Simulation summary

r²SCAN run on iron cobalt nickel silicide Fe6Co2NiSi3 in Imm2 finished: cell volume V = 261.3 Å³, number of atoms in the cell = 24
HSE run on AgBa4C2LiO10 in I-42m finished: cell volume V (36 atoms) = 524.1 Å³, volume per atom = 14.56 Å³
r²SCAN run on S3Se5Sn4 in Cm finished: cell volume V = 621.5 Å³, number of formula units Z = 2
PET-OMat-S (machine-learned potential) run on CoSi in Pnma finished: cell volume V (8 atoms) = 93.57 Å³
r²SCAN run on Ta6Nb4O7 in P4/mmm finished: cell volume V = 453.2 Å³, number of formula units Z = 2
GFN1-xTB (tight binding) run on Al2AsInP2 in P3m1 finished: cell volume V = 138.3 Å³, number of atoms in the cell = 6
r2SCAN+D4 run on gallium telluride GaTe in R3m finished: cell volume V (hexagonal axes) = 367.7 Å³, number of atoms in the cell = 12
r2SCAN+U run on sodium lithium molybdenum fluoride Na2LiMoF6 in P2_1/c finished: cell volume V (20 atoms) = 236.8 Å³, volume per atom = 11.84 Å³